Calculated properties

DFT-r2SCAN predicts that LaMg4Pt (Pmma) has a ΔE_hull of 20 meV atom⁻¹, a cohesive energy of 3.24 eV atom⁻¹, an electronic density of states at the Fermi level N(E_F) of 0.69 per eV per atom, an unrenormalized Sommerfeld coefficient γ_0 of 9.78 mJ/(mol K²), a volumetric mass density of 5.05 g/cc and an E_form (SOC) of -0.483 eV atom⁻¹.
r²SCAN+U+rVV10 predicts that Rb3Ag2MnBr8 (P-3m1) has a ΔE_hull of 89 meV atom⁻¹, an electronic density of states at the Fermi level N(E_F) of 0.13 per eV per atom, an unrenormalized Sommerfeld coefficient γ_0 of 4.2 mJ/(mol K²) and a volumetric mass density of 4.17 g/cc.